crystal	space group	case	theory	result	measured
Sr3PbO4	Fmm2	-	HSE06 with spin-orbit coupling where it matters, at 300 K	density-of-states mass of the holes in HSE06 0.90 mₑ	-
GaFe2Ca	Pmma, No. 51	-	r2SCAN	electrons per atom (filled shells, Fe 3d) 6.8; band centre from the Fermi level (filled shells, Fe 3d) -2.37 eV; electrons per atom (filled shells, Ga 4s) 1.5; band centre from the Fermi level (filled shells, Ga 4s) -6.31 eV; electrons per atom (filled shells, Ga 4p) 2.8; band centre from the Fermi level (filled shells, Ga 4p) -2.16 eV	-
CsIF	I4/mmm, No. 139	-	PBEsol	computed smallest direct gap 1.984 eV	-
Hf2FePdSb2	I-42d	-	r2SCAN	field gradient Vzz (Sb) -4.55 ×10²¹ V/m²; field gradient's asymmetry (Sb) 0.86; quadrupole coupling size (Sb) 59.8 MHz; highest NQR line (Sb) 16.2 MHz	-
SnNi2Mg	Fm-3m, No. 225	-	r2SCAN	highest phonon energy 36 meV	-
Cu2Yb	Imma, No. 74	-	r2SCAN	highest mode slope 4.2 cm-1/GPa; highest mode Gruneisen parameter 1.67; least Gruneisen parameter of modes from 50 cm-1 0.6; bulk modulus 77 GPa	-
MnMg2F6	P4_2/mnm, No. 136	-	r2SCAN+U	magnetisation 0.56 T	-
Hf6PtGe2	P31m	Ag substituting for Pt, 1 in 6	r2SCAN	substitution energy 2.9 eV	-
Zn2Li2Sr3Sb4	P-3m1, No. 164	-	r2SCAN	energy of formation -0.9 eV per atom	-
V3S4	P6_3/m, No. 176	phosphorus incorporated on the sulfur sublattice (P_S) (4-fold site), substitution level 1/16	OFR2	density of states within about 0.4 eV of the Fermi level 0.577 states/eV per atom	-
Ir2Ba3O9	R-3c, No. 167	absolute temperature 600 K	r2SCAN	lattice thermal conductivity within one 100 nm grain (a) 1.0 W/(m K); lattice thermal conductivity within one 100 nm grain (b) 1.0 W/(m K); lattice thermal conductivity within one 100 nm grain (c) 1.0 W/(m K)	-
NbKO3	Pm-3m, No. 221	-	HSE06+D3	elastic constant C33 466 GPa; elastic constant C44 107 GPa; elastic constant C66 107 GPa	C44 90 GPa (cubic, high-temperature cubic phase)